Calculated properties

formula; space group; method; remark; result
Li7Nb8O24; P1; r²SCAN; -; electron effective mass me* at 2° from a 33 m₀
YCuS2; P2/m; r²SCAN; -; "vibrational frequency with the highest IR intensity 217 1/cm; intensity of the strongest IR band 370 km/mol; ΣI_IR 1485 km/mol; frequency of the highest polar LO mode 333 1/cm"
Y2Au3Ga2; C2/m; r²SCAN; -; "shear modulus 40.1 GPa; Young's modulus 107 GPa; Poisson's ratio ν 0.33; ρ_calc 10.8 g/cc; bulk modulus −V(∂P/∂V) 100 GPa; universal anisotropy index (5G_V/GR + KV/KR − 6) 1.3"
La3Tl2Sn5; Cmmm; r²SCAN; -; "color coordinate L* 82; a* value 1; colour coordinate b* 3; CIELAB chroma 4"
CH3KO4S; P21/c; r2SCAN + SOC; -; "valence-band spin splitting Δv 0.00 meV; spin-splitting parameter α of the valence band 0.00 eV Å; spin splitting of the conduction band 0.00 meV; conduction band spin splitting parameter αc 0.00 eV Å"
Nb4VNi4P4; I4/m; r²SCAN; -; "Fermi-level DOS projected onto Nb 4d orbitals (per eV per Nb atom) 0.60; Fermi-level DOS projected onto V 3d orbitals (per eV per V atom) 0.76; Fermi-level DOS projected onto Ni 3d orbitals (per eV per Ni atom) 0.50; Fermi-level DOS projected onto P 3p orbitals (per eV per P atom) 0.096"
CoRh6Ag; P4/mmm; PBEsol+DMFT; not the ground state; "largest local d moment surviving at long times in the paramagnet 1.233 μB; maximum equal-time d-shell moment 1.845 μB; quasiparticle mass renormalisation 1.691"
NiMnCl4; P2/m; r2SCAN+U+rVV10; -; "nearest-neighbour Ni–Cl distance 2.42 Å; nearest-neighbour Mn–Cl distance 2.52 Å"